Calculated properties

In2NbO8Ta in C2, monoclinic | mBJ | theoretical band gap: 4.32 eV
AgCd2GaTe4 in Pmn21, orthorhombic | SG4 | theoretical band gap: 0.58 eV
In4Mg5Zn2 in Pbam, orthorhombic | r2SCAN meta-GGA | interband ε2 (0.5 eV): 181 | interband ε2 (0.75 eV): 105 | interband ε2 (1 eV): 60 | interband ε2 (1.25 eV): 41 | interband ε2 (1.5 eV): 32 | interband ε2 (2 eV): 17
CuTc2O8 in P-1 | r²SCAN+rVV10 | gap slope with pressure: -41.6 meV/GPa | theoretical gap slope with log volume: 0.78 eV | theoretical least direct gap slope with log volume: 0.93 eV | log moment slope with log volume: -0.01 | hydrostatic bulk modulus: 18.8 GPa
F6MgMnTl2 in Fm-3m, cubic | r²SCAN+U | electron density of states mass: 0.50 m_e | effective density of conduction states at 300 K: 8.9e+18 per cm³ | distance to the next conduction band of its spin: 0.17 eV | hole mass: 8.8 m_e | hole density of states mass: 9.0 m_e | effective density of valence states at 300 K: 6.8e+20 per cm³
MgSTe4Zn4 in I-4m2, tetragonal | GGA-PBEsol (remark: doubtful) | mean electronic relative permittivity: 7.871 | long-wavelength refractive index (mean over directions): 2.805
MnS14Sn2Y6 in P3, trigonal | r2SCAN meta-GGA | elastic constant (C15): -0.7 GPa
Br4RbTl3 in Cmmm, orthorhombic | r²SCAN shifted to the HSE06 gap with spin–orbit coupling | refractive index at long wavelengths: 2.07 | electronic permittivity: 4.29 | refractive index at 589 nm: 2.19 | birefringence at long wavelengths: 0.004 | birefringence at 589 nm: 0.004 | onset of direct absorption at 1 per μm: 2.79 eV
Ga2Sc5Tl in I4/mcm, tetragonal | r2SCAN meta-GGA (remark: the magnetic order is undecided) | net moment: 0.18 μB/atom
La2RhPtIn4 in Amm2 | r2SCAN meta-GGA | states at the Fermi level: 0.55 per eV per atom
BaGa2Si2Sr in P-3m1, trigonal | r2SCAN meta-GGA | permittivity at 633 nm (ε1): 11 | permittivity at 633 nm (ε2): 8.7
CrNbO6Ti in P42nm, tetragonal | r²SCAN+U | percent change of axes for 1 percent of volume (a): 0.39 | percent change of axes for 1 percent of volume (c): 0.21